DFT results

Fe4Al3Si (iron aluminum silicide) [No. 123] was studied in PBEsol, where its volume of the unit cell equals 89.11 Å³, its number of formula units Z equals 1 and its volume per atom equals 11.14 Å³.
Sc7WN9 [P312] was studied in r²SCAN, where its volume of the unit cell (Z = 1) equals 197.5 Å³.
Within BLYP, Na2Ti2Sb2O [No. 139] is found to have a volume of the unit cell (14 atoms) of 301.6 Å³ and a volume per atom of 21.54 Å³.
Cs3Co2NbN4 [P-1] was studied in r²SCAN, where its volume of the unit cell (Z = 2) equals 461.6 Å³.
Within revPBE+D3, spinel CdCr2S4 [Fd-3m] (remark: D3 may have made this false) is found to have a volume of the unit cell (Z = 8) of 1044 Å³.
L10 FeNi [No. 123] was studied in PBEsol, where its volume of the unit cell (Z = 1) equals 21.51 Å³.
PbHfSi2O7 [No. 5] was studied in r²SCAN, where its volume of the unit cell equals 284.5 Å³, its number of formula units Z equals 2 and its volume per atom equals 12.93 Å³.
BaSnN3 [Pm-3m] was studied in PBE, where its volume of the unit cell (5 atoms) equals 79.21 Å³.
intermetallic Ta2NbSn2 [No. 127] was studied in r²SCAN, where its volume of the unit cell (Z = 2) equals 196.9 Å³.
Within r²SCAN, Ba7In3O2 (barium indium oxide) [No. 65] is found to have a volume of the unit cell of 804.7 Å³ and a number of formula units Z of 2.
Within r²SCAN, Cd5Al3B4 (cadmium aluminum boride) [No. 187] is found to have a volume of the unit cell (12 atoms) of 179.9 Å³ and a volume per atom of 14.99 Å³.
YNi2Al5 [I4/mmm] was studied in r²SCAN, where its volume of the unit cell equals 248.5 Å³ and its number of atoms in the cell equals 16.
intermetallic Nb8Pd [No. 69] was studied in r2SCAN+rVV10, where its volume of the unit cell (36 atoms) equals 628.9 Å³ and its volume per atom equals 17.47 Å³.
Within r²SCAN, Sr9Cu2Zn4O14 (strontium copper zinc oxide) [No. 12] is found to have a volume of the unit cell (58 atoms) of 892.6 Å³.
intermetallic Pd2GaSn3 [No. 160] was studied in r²SCAN, where its volume of the unit cell (hexagonal axes, Z = 3) equals 383.0 Å³.
Ti3SnC (titanium tin carbide) [No. 221] was studied in r²SCAN, where its volume of the unit cell (Z = 1) equals 75.67 Å³ and its volume per atom equals 15.13 Å³.